With BLYP, we obtain for cubic CdO (No. 223) a theoretical smallest direct gap of 0.261 eV. Measurements on CdO (rocksalt, Fm-3m) find a smallest direct gap of 2.3 eV (optical band gap).
With HSE06, we obtain for tetragonal AcZn2PN4 (No. 121) ((100) plane strained biaxially by +2.25%) a theoretical smallest direct gap of 2.933 eV.
With WC, we obtain for hexagonal ScSH (No. 187) a theoretical smallest direct gap of 0.787 eV.
Calculations on cristobalite-type BPO4 (at p = 12 GPa) with HSE06 yield a theoretical smallest direct gap of 10.83 eV.
With mBJ, we obtain for PbPtWO6 (P312) a theoretical smallest direct gap of 2.709 eV.
With PBEsol+D3, we obtain for trigonal CsKPbF6 (No. 156) (under biaxial strain of -3% in the (0001) plane, other dimensions fixed) a theoretical smallest direct gap of 3.763 eV.
Calculations on rhombohedral YAgSeTe (No. 166) with r2SCAN yield a theoretical smallest direct gap of 2.193 eV.
Calculations on Cs3NaS (Pm-3m) (on the lattice of Cs3NaSe) with B3PW91 yield a theoretical smallest direct gap of 1.412 eV.
Calculations on rhombohedral LaCoH6 (No. 166) with MS2 yield a theoretical smallest direct gap of 2.629 eV.
With HSE06, we obtain for tetragonal CdHfN2 (No. 141) a theoretical smallest direct gap of 2.773 eV and a hole mass (harmonic mean over directions) of 0.550 m_e.
With rev-vdW-DF2, we obtain for TeSbBr (P3m1) a theoretical smallest direct gap of 0.684 eV.
With HSE06, we obtain for alpha-Zn3P2 ((001) plane strained biaxially by -1%) a theoretical smallest direct gap of 1.176 eV, an energy relative to the unstrained cell of 1.823 meV/atom and a mean in-plane stress, positive in tension of -1.264 GPa. In the lab, unstrained Zn3P2 (P42/nmc) shows a band gap of 1.5 eV (300 K, direct).
Calculations on orthorhombic Na2CdCl4 (No. 65) (at the lattice parameters of Na2CdBr4) with r2SCANh yield a theoretical smallest direct gap of 5.202 eV.
With PBEsol, we obtain for BeHg4S5 (I-4) a theoretical smallest direct gap of 0.251 eV.
With HSE06, we obtain for K2Ag2TiS4 (C222) a theoretical smallest direct gap of 2.989 eV and a hole mass (harmonic mean over directions) of 0.757 m_e.
With revTPSS, we obtain for rhombohedral MgSiO3 (No. 161) (at p = 1.5 GPa) a theoretical smallest direct gap of 5.685 eV. In experiments on MgSiO3 (enstatite, Pbca) at ambient pressure, the band gap is 8.8 eV (300 K, normal-incidence specular reflectance).